1. antifluorite diberyllium boride: LAK volume of the unit cell 95.52 Å³, number of formula units Z 4, volume per atom 7.960 Å³
2. chromium phosphide (CrP) (space group P-6m2): r²SCAN volume of the unit cell 24.20 Å³, number of formula units Z 1, volume per atom 12.10 Å³